DFT results

Compound & Symmetry & Functional & Result \\
\hline
Ag3 Li1 Se2 & Pn-3m & r2SCAN+rVV10 & volume of the unit cell (12 atoms) 248.8 Å³ \\
As3 Mg4 Rb1 & P4/mmm & DFT (r2SCAN) & cell volume V (8 atoms) 208.8 Å³ \\
O8 Si1 Sn1 Zn4 & I-4 & DFT (PBEsol) & conventional cell volume 346.3 Å³; number of formula units Z 2 \\
orthorhombic perovskite potassium niobate & - & DFT (r2SCAN) & cell volume 130.1 Å³; number of formula units Z 2 \\
Cl5 In3 Na2 & C2/m & PET-MAD-S 1.6 (machine-learned potential) & unit cell volume 548.6 Å³; number of atoms in the cell 20; volume per atom 27.43 Å³ \\
In1 Pd2 Ti1 & Fm-3m & r2SCAN-L & cell volume V (Z = 4) 266.7 Å³ \\
Mg2LaPd2 & Fmmm & HSE03 & cell volume V 433.6 Å³; number of atoms in the cell 20 \\
Co2 Fe2 Ni2 Pd1 & Pm & SevenNet-l3i5 (machine-learned potential) & unit cell volume (Z = 2) 167.6 Å³ \\
Cu1 O12 V5 & C2/m & r2SCAN+U & unit cell volume 370.1 Å³; number of atoms in the cell 36 \\
B1 K1 O8 S2 & P4/ncc & DFT (r2SCAN) & cell volume (48 atoms) 602.9 Å³; volume per atom 12.56 Å³ \\
Mn5NiCo6 & Cmmm & DFT (r2SCAN) & unit-cell volume (Z = 2) 280.4 Å³ \\
Al5 Dy9 S21 & R3 & DFT (r2SCAN) & unit cell volume (hexagonal axes) 4387 Å³; number of atoms in the cell 210; volume per atom 20.89 Å³ \\
MnCo4Ga & P3m1 & DFT (r2SCAN) & volume of the conventional unit cell (6 atoms) 69.60 Å³ \\
Ta3NbAl4 & Pm & r2SCAN+rVV10 & unit cell volume 132.2 Å³; number of formula units Z 1 \\
RbAg2CuSe2 & Pnnm & r2SCAN+rVV10 & unit-cell volume 305.0 Å³; number of atoms in the cell 12 \\
Au2 Zn4 Zr3 & C2/m & DFT (PBEsol) & volume of the unit cell (18 atoms) 304.0 Å³ \\
hafnium trisulfide & P6$_{3}$/mmc & r2SCAN+rVV10 & unit cell volume (Z = 2) 175.0 Å³ \\
Bi2 Sr1 Zr1 & R-3m & DFT (PBEsol) & volume of the conventional unit cell (hexagonal axes) 371.1 Å³; number of formula units Z 3 \\
Al1 Ga1 O3 & Cm & PW91 & volume of the conventional unit cell (Z = 4) 206.6 Å³ \\
Ge3 S1 Se4 Y8 & R-3m & DFT (r2SCAN) & unit cell volume (hexagonal axes) 1173 Å³; number of formula units Z 3; volume per atom 24.44 Å³ \\
ordered Mg$_{0.5}$Zn$_{0.5}$Te & P-4m2 & DFT (PBEsol) & cell volume V (8 atoms) 244.3 Å³; volume per atom 30.53 Å³ \\
Br3 Cl2 Tl5 & C2/m & r2SCAN+rVV10 & unit cell volume 686.6 Å³; number of formula units Z 2 \\
Al1 Ga1 N3 Sc1 & P3m1 & PET-OMAD-S (machine-learned potential) & unit cell volume 71.99 Å³; number of atoms in the cell 6 \\
ordered Mg$_{0.8}$Zn$_{0.2}$S & R3m & PET-MAD-S 1.6 (machine-learned potential) & unit cell volume (hexagonal axes) 661.4 Å³; number of atoms in the cell 30; volume per atom 22.05 Å³ \\